## HfNb2Mn (Immm)
r2SCAN results
main component V$_{zz}$ of the EFG tensor at Hf: -7.51 ×10²¹ V/m²
quadrupole asymmetry parameter for hafnium: 0.90
Hf NQCC (absolute value): 612 MHz
maximum hafnium nuclear quadrupole resonance (NQR) frequency: 120 MHz
main component V$_{zz}$ of the EFG tensor at Nb: 3.35 ×10²¹ V/m²
quadrupole asymmetry parameter for niobium: 0.68

## Tl$_2$CuCdCl$_6$ (I4/m, No. 87)
r²SCAN+rVV10 results
formation energy from the elements: -1.2 eV per atom

## TlCuBiCl$_6$ (C2, No. 5), neutral interstitial oxygen, 27-atom supercell
HSE06 results
computed HOMO-LUMO energy gap ΔE$_{HL}$: 2.210 eV
total magnetization of the cell: 3 Bohr magnetons
maximum local spin moment: 0.664 Bohr magnetons

## CaLuGaSi (Amm2, No. 38)
r2SCAN results
mean density of states in a window of roughly ±0.2 eV centred on E$_F$: 0.611 states/eV per atom
free-carrier plasma energy averaged over all directions: 3.144 eV
orientationally averaged ρλ figure of merit: 18.48 10⁻¹⁶ Ω m²

## rhombohedral KZn₄Sb₃O₁₂ (R3, rhombohedral)
r2SCAN results
main component V$_{zz}$ of the EFG tensor at K: 1.65 ×10²¹ V/m²
quadrupole asymmetry parameter for potassium: 0.00
K NQCC (absolute value): 2.40 MHz
maximum potassium nuclear quadrupole resonance (NQR) frequency: 1.20 MHz
main component V$_{zz}$ of the EFG tensor at Sb: -5.00 ×10²¹ V/m²
quadrupole asymmetry parameter for antimony: 0.78

## PtAu2CrO6 (P41)
r²SCAN+U results
atomic volume: 13 Å³ per atom

## ordered Sc$_2$Te$_{2.5}$S$_{0.5}$ (C2/m, No. 12)
r²SCAN + SOC results
remark: The undoped crystal's own electrons and holes change the coefficient by 10 μV/K or more up to 10²¹ per cm³ at 300 K, up to 10²¹ at 600 K and up to 10²¹ at 900 K, and the second set's often at heavier doping and lower temperature too. Those values, of which some even have their sign reversed, hang on the overlap, and on giving electrons and holes the same relaxation time. r2SCAN can close a real gap
σ$_3$/τ (undoped, 300 K): 27 ×10¹⁸ per Ω m s
σ$_3$/τ (undoped, 600 K): 25 ×10¹⁸ per Ω m s
σ$_3$/τ (undoped, 900 K): 26 ×10¹⁸ per Ω m s

## ordered Mg$_{0.5}$Cd$_{0.5}$S (Pmn2$_1$, No. 31)
r2SCAN results
C$_{44}$: 27.9 GPa
C$_{55}$: 8.7 GPa
C$_{66}$: 11.6 GPa